Computed values

formula	symmetry	method	result
LaMg₆Zr	P4/mmm, no. 123	r²SCAN	cell volume 192.6 Å³; number of atoms in the cell 8; volume per atom 24.07 Å³
CaLa2SnO6	R3	MACE-MPA-0 (machine-learned potential)	unit cell volume (hexagonal axes) 456.5 Å³; number of atoms in the cell 30
BGaIn₂N₄	Cm, no. 8	PBE	volume of the conventional unit cell 197.8 Å³; number of formula units Z 2
Ba₃InSb₃	Pnma, no. 62	r2SCAN+rVV10	unit-cell volume 1091 Å³; number of atoms in the cell 28; volume per atom 38.98 Å³
CuMoV₂	P4/mmm, no. 123	MACE-MPA-0 (machine-learned potential)	unit cell volume (4 atoms) 53.81 Å³; volume per atom 13.45 Å³
Ni4InSb	P-6m2	r²SCAN	volume of the unit cell 81.54 Å³; number of atoms in the cell 6; volume per atom 13.59 Å³
O₄Sc₆Te	C2/m, no. 12	r²SCAN	volume of the unit cell 322.1 Å³; number of formula units Z 2; volume per atom 14.64 Å³
MnTe₂Zn	R3̄m, no. 166	PBE	conventional cell volume (hexagonal axes, 12 atoms) 294.9 Å³; volume per atom 24.58 Å³
BaF₄₈Mn₂₃	P1, no. 1	r2SCAN+U	unit cell volume (72 atoms) 949.0 Å³
CsRhTe₂	R3̄m, no. 166	r2SCAN+rVV10	cell volume V (hexagonal axes) 364.7 Å³; number of atoms in the cell 12; volume per atom 30.39 Å³
AcCuOTe	P4/nmm	r²SCAN	unit-cell volume (8 atoms) 174.7 Å³
GaIn₂O₆Sc	R3, no. 146	PBE	unit cell volume (hexagonal axes) 366.4 Å³; number of formula units Z 3
La₂Pt₂Sb	P4/mbm, no. 127	PBE	volume of the unit cell 250.5 Å³; number of atoms in the cell 10; volume per atom 25.05 Å³
Br₆CsDyLiRb	Pmmm, no. 47	PBEsol	unit cell volume (Z = 1) 326.5 Å³; volume per atom 32.65 Å³
InS₂Tl-III	-	PET-OMAD-S (machine-learned potential)	unit cell volume (8 atoms) 186.6 Å³
CrOsRu₄V₆	Immm, no. 71	HSE06	unit cell volume 310.5 Å³; number of atoms in the cell 24